DFT results

## CoFeTiZn in Pmmm
DFT-r2SCAN results
3d orbital population per Zn atom (occupied states): 9.9
band center ε_3d − EF of occupied Zn states: -7.30 eV

## K₂PbTe₄U in P2/m
r2SCAN+rVV10 results
3p orbital population per K atom (occupied states): 6.0
band center ε_3p − E_VBM of occupied K states: -14.05 eV
6s orbital population per Pb atom (occupied states): 2.0
band center ε_6s − E_VBM of occupied Pb states: -7.28 eV
6p orbital population per Pb atom (occupied states): 1.8
6d orbital population per U atom (occupied states): 2.4

## V2MoSe6 in C2/m
r2SCAN+rVV10 results
3d orbital population per V atom (occupied states): 3.8
band center ε_3d − EF of occupied V states: -2.37 eV
4d orbital population per Mo atom (occupied states): 5.3
band center ε_4d − EF of occupied Mo states: -2.95 eV
4p orbital population per Se atom (occupied states): 4.3
band center ε_4p − EF of occupied Se states: -3.31 eV

## hexagonal InNi₂
DFT-r2SCAN results
3d orbital population per Ni atom (occupied states): 8.9
band center ε_3d − EF of occupied Ni states: -1.49 eV
5s orbital population per In atom (occupied states): 1.2
band center ε_5s − EF of occupied In states: -6.35 eV
5p orbital population per In atom (occupied states): 2.5
band center ε_5p − EF of occupied In states: -3.61 eV

## BCuF₅ in C2/c
r2SCAN+U results
3d orbital population per Cu atom (occupied states): 9.1
band center ε_3d − E_VBM of occupied Cu states: -2.26 eV
2p orbital population per B atom (occupied states): 0.8
band center ε_2p − E_VBM of occupied B states: -5.48 eV
2p orbital population per F atom (occupied states): 5.6
band center ε_2p − E_VBM of occupied F states: -3.00 eV

## Sr4BiI5 in C2/m
r2SCAN+rVV10 results
6s orbital population per Bi atom (occupied states): 1.8
band center ε_6s − E_VBM of occupied Bi states: -9.45 eV
6p orbital population per Bi atom (occupied states): 5.1
band center ε_6p − E_VBM of occupied Bi states: -0.79 eV
5p orbital population per I atom (occupied states): 5.7
band center ε_5p − E_VBM of occupied I states: -3.34 eV

## Ba₅Ge₂Si in I4/mcm
DFT-r2SCAN results
3p orbital population per Si atom (occupied states): 4.2
band center ε_3p − EF of occupied Si states: -1.04 eV

## Ba₅Ir₂ in C2/c
DFT-r2SCAN results
5p orbital population per Ba atom (occupied states): 6.0
band center ε_5p − EF of occupied Ba states: -13.96 eV
5d orbital population per Ir atom (occupied states): 8.8
band center ε_5d − EF of occupied Ir states: -1.71 eV